Calculated properties

## F8 Hf1 Sn2 [C2/m], CB electrons
r2SCAN+SOC results
300 K Seebeck coefficient when doped to 1e+18 carriers per cubic centimeter: -647 uV/K
300 K Seebeck coefficient when doped to 1e+19 carriers per cubic centimeter: -449 uV/K
300 K Seebeck coefficient when doped to 1e+20 carriers per cubic centimeter: -254 uV/K
300 K Seebeck coefficient when doped to 1e+21 carriers per cubic centimeter: -78 uV/K

## Ag1 Al2 Cu1 Se4 [I-42m], CB electrons
r2SCAN+SOC results
300 K Seebeck coefficient when doped to 1e+18 carriers per cubic centimeter: -262 uV/K
300 K Seebeck coefficient when doped to 1e+19 carriers per cubic centimeter: -100 uV/K
300 K Seebeck coefficient when doped to 1e+20 carriers per cubic centimeter: -27 uV/K

## In2GeTe [I-42d], electrons
r2SCAN+SOC results
remark: The undoped crystal's own electrons and holes change the coefficient by 10 μV/K or more up to 10¹⁸ per cm³ at 600 K and up to 10¹⁸ at 900 K, and the second set's often at heavier doping and lower temperature too. Those values hang on the gap, and on giving electrons and holes the same relaxation time. r2SCAN usually makes a gap too narrow. HSE06 gives these bands a gap of 0.36 eV
300 K Seebeck coefficient when doped to 1e+18 carriers per cubic centimeter: -75 uV/K
300 K Seebeck coefficient when doped to 1e+19 carriers per cubic centimeter: -33 uV/K

## holmium trihydride (HoH3) [P-3c1], holes
HSE06 hybrid DFT results
300 K Seebeck coefficient when doped to 1e+18 carriers per cubic centimeter: 330 uV/K
300 K Seebeck coefficient when doped to 1e+19 carriers per cubic centimeter: 167 uV/K
300 K Seebeck coefficient when doped to 1e+20 carriers per cubic centimeter: 46 uV/K

## potassium hexafluorophosphate (KPF6) [R-3], holes
HSE06+SOC results
remark: The holes are so heavy that they may hop rather than move in bands, which the calculation assumes
300 K Seebeck coefficient when doped to 1e+18 carriers per cubic centimeter: 747 uV/K
300 K Seebeck coefficient when doped to 1e+19 carriers per cubic centimeter: 548 uV/K
300 K Seebeck coefficient when doped to 1e+20 carriers per cubic centimeter: 352 uV/K
300 K Seebeck coefficient when doped to 1e+21 carriers per cubic centimeter: 166 uV/K

## As4 Ba1 Sr2 [Fdd2], CB electrons
HSE06+SOC results
300 K Seebeck coefficient when doped to 1e+18 carriers per cubic centimeter: -451 uV/K
300 K Seebeck coefficient when doped to 1e+19 carriers per cubic centimeter: -257 uV/K
300 K Seebeck coefficient when doped to 1e+20 carriers per cubic centimeter: -96 uV/K
300 K Seebeck coefficient when doped to 1e+21 carriers per cubic centimeter: -42 uV/K

## C14H28N2O12Zn [P-1], CB electrons
r2SCAN+SOC results
remark: The electrons are so heavy that they may hop rather than move in bands, which the calculation assumes
300 K Seebeck coefficient when doped to 1e+18 carriers per cubic centimeter: -689 uV/K
300 K Seebeck coefficient when doped to 1e+19 carriers per cubic centimeter: -490 uV/K
300 K Seebeck coefficient when doped to 1e+20 carriers per cubic centimeter: -291 uV/K
300 K Seebeck coefficient when doped to 1e+21 carriers per cubic centimeter: -78 uV/K

## KVO2(SeO4)·3H2O [P2_1], holes
r2SCAN+SOC results
remark: The holes are so heavy that they may hop rather than move in bands, which the calculation assumes
300 K Seebeck coefficient when doped to 1e+18 carriers per cubic centimeter: 779 uV/K
300 K Seebeck coefficient when doped to 1e+19 carriers per cubic centimeter: 581 uV/K
300 K Seebeck coefficient when doped to 1e+20 carriers per cubic centimeter: 382 uV/K
300 K Seebeck coefficient when doped to 1e+21 carriers per cubic centimeter: 177 uV/K

## Ca11 O18 S1 Si4 [I4/mmm], CB electrons
HSE06+SOC results
300 K Seebeck coefficient when doped to 1e+18 carriers per cubic centimeter: -389 uV/K
300 K Seebeck coefficient when doped to 1e+19 carriers per cubic centimeter: -200 uV/K
300 K Seebeck coefficient when doped to 1e+20 carriers per cubic centimeter: -63 uV/K

## Bi1 In2 S4 [Imma], CB electrons
r2SCAN+SOC results
remark: The undoped crystal's own electrons and holes change the coefficient by 10 μV/K or more up to 10²¹ per cm³ at 300 K, up to 10²¹ at 600 K and up to 10²¹ at 900 K, and the second set's often at heavier doping and lower temperature too. Those values hang on the overlap, and on giving electrons and holes the same relaxation time. r2SCAN can close a real gap. HSE06 gives these bands no gap
300 K Seebeck coefficient when doped to 1e+18 carriers per cubic centimeter: -3 uV/K
300 K Seebeck coefficient when doped to 1e+19 carriers per cubic centimeter: -3 uV/K
300 K Seebeck coefficient when doped to 1e+20 carriers per cubic centimeter: -3 uV/K
300 K Seebeck coefficient when doped to 1e+21 carriers per cubic centimeter: -1 uV/K

## SrInAlTe4 [P4/nbm], electrons
HSE06+SOC results
300 K Seebeck coefficient when doped to 1e+18 carriers per cubic centimeter: -322 uV/K
300 K Seebeck coefficient when doped to 1e+19 carriers per cubic centimeter: -143 uV/K
300 K Seebeck coefficient when doped to 1e+20 carriers per cubic centimeter: -50 uV/K

## xenotime terbium orthophosphate, holes
HSE06 hybrid DFT results
300 K Seebeck coefficient when doped to 1e+18 carriers per cubic centimeter: 685 uV/K
300 K Seebeck coefficient when doped to 1e+19 carriers per cubic centimeter: 488 uV/K
300 K Seebeck coefficient when doped to 1e+20 carriers per cubic centimeter: 295 uV/K
300 K Seebeck coefficient when doped to 1e+21 carriers per cubic centimeter: 152 uV/K

## La3 N1 O1 Se2 [C2/m], holes
r2SCAN+SOC results
300 K Seebeck coefficient when doped to 1e+18 carriers per cubic centimeter: 628 uV/K
300 K Seebeck coefficient when doped to 1e+19 carriers per cubic centimeter: 430 uV/K
300 K Seebeck coefficient when doped to 1e+20 carriers per cubic centimeter: 238 uV/K
300 K Seebeck coefficient when doped to 1e+21 carriers per cubic centimeter: 78 uV/K

## farringtonite trimagnesium phosphate [P2_1/c], CB electrons
HSE06+SOC results
300 K Seebeck coefficient when doped to 1e+18 carriers per cubic centimeter: -405 uV/K
300 K Seebeck coefficient when doped to 1e+19 carriers per cubic centimeter: -214 uV/K
300 K Seebeck coefficient when doped to 1e+20 carriers per cubic centimeter: -69 uV/K

## C1 La2 N6 Si4 [Pnma], holes
HSE06+SOC results
300 K Seebeck coefficient when doped to 1e+18 carriers per cubic centimeter: 552 uV/K
300 K Seebeck coefficient when doped to 1e+19 carriers per cubic centimeter: 355 uV/K
300 K Seebeck coefficient when doped to 1e+20 carriers per cubic centimeter: 168 uV/K
300 K Seebeck coefficient when doped to 1e+21 carriers per cubic centimeter: 48 uV/K

## As2 Ni1 Zr2 [P6_3/mmc], holes
r2SCAN+SOC results
remark: The undoped crystal's own electrons and holes change the coefficient by 10 μV/K or more up to 10²¹ per cm³ at 300 K, up to 10²¹ at 600 K and up to 10²¹ at 900 K, and the second set's often at heavier doping and lower temperature too. Those values, of which some even have their sign reversed, hang on the overlap, and on giving electrons and holes the same relaxation time. r2SCAN can close a real gap. HSE06 gives these bands no gap
300 K Seebeck coefficient when doped to 1e+18 carriers per cubic centimeter: -16 uV/K
300 K Seebeck coefficient when doped to 1e+19 carriers per cubic centimeter: -16 uV/K
300 K Seebeck coefficient when doped to 1e+20 carriers per cubic centimeter: -15 uV/K